Computed values

crystal	symmetry	functional	remark	result
As₄Ca₃P₂Sr₃	P6̄2m, No. 189	r²SCAN and r²SCAN+rVV10	signs depend on the cell's orientation	ionic contribution to the Pockels coefficient r11 0.17 pm/V
MgS₅Zn₄	P3m1, No. 156	r²SCAN	signs depend on the cell's orientation	ionic contribution to the Pockels coefficient r33 0.17 pm/V; ionic contribution to the Pockels coefficient r13 -0.19 pm/V; ionic contribution to the Pockels coefficient r51 -0.09 pm/V; ionic contribution to the Pockels coefficient r22 0.15 pm/V
Na₃S₄Sb	I4̄3m, No. 217	r²SCAN	signs depend on the cell's orientation	ionic contribution to the Pockels coefficient r41 -0.39 pm/V
lisiguangite (BiCuPtS₃)	-	r²SCAN	signs depend on the cell's orientation	ionic contribution to the Pockels coefficient r63 2.17 pm/V; ionic contribution to the Pockels coefficient r52 1.00 pm/V; ionic contribution to the Pockels coefficient r41 0.29 pm/V
Mg4ZnSe5	R3m	r²SCAN and r²SCAN+rVV10	signs depend on the cell's orientation	ionic contribution to the Pockels coefficient r22 0.26 pm/V; ionic contribution to the Pockels coefficient r33 -0.50 pm/V; ionic contribution to the Pockels coefficient r13 0.12 pm/V; ionic contribution to the Pockels coefficient r51 0.29 pm/V
CuLi₂Sb	F4̄3m, No. 216	r²SCAN	signs depend on the cell's orientation	ionic contribution to the Pockels coefficient r41 -1.00 pm/V
CdMgS₂	P4̄m2, No. 115	r²SCAN	signs depend on the cell's orientation	ionic contribution to the Pockels coefficient r51 -0.48 pm/V; ionic contribution to the Pockels coefficient r13 -0.40 pm/V
CuInSe₂	I4̄2m, No. 121	r²SCAN and r²SCAN+rVV10	signs depend on the cell's orientation	ionic contribution to the Pockels coefficient r41 2.33 pm/V; ionic contribution to the Pockels coefficient r63 0.44 pm/V